DFT results

| Formula | Symmetry | experiment | Method | Remark | Theoretical band gap [eV] |
|---|---|---|---|---|---|
| RhNiCuZn | F-43m | - | HSE | - | 0.00 |
| δ-Er2S3 | P21/m, No. 11 | band gap = 2.58 eV (monoclinic, single crystal) | vdW-DF3-opt2 | 4f levels left out | 1.34 |
| Ba2NbF8 | Cm | - | HSE | - | 2.30 |
| InZrS2 | P3m1 | - | r2SCAN+rVV10 | - | 0.00 |